First-principles data

With r²SCAN+U, we obtain for cubic magnesium cadmium chromium oxide MgCdCr4O8 in F-43m a volume of the conventional unit cell of 612.6 Å³ and a number of formula units Z of 4.
Calculations on orthorhombic titanium tantalum silicide TiTaSi4 in F222 with r²SCAN yield a unit cell volume of 341.3 Å³ and a number of formula units Z of 4.
With r²SCAN, we obtain for orthorhombic intermetallic Y3Co3Ru in Cmcm a unit-cell volume of 533.4 Å³, a number of atoms in the cell of 28 and a volume per atom of 19.05 Å³.
With r²SCAN+rVV10, we obtain for LiGdHg4Cd6Te6Se6 in P1 a unit cell volume (Z = 1) of 756.2 Å³ and a volume per atom of 31.51 Å³.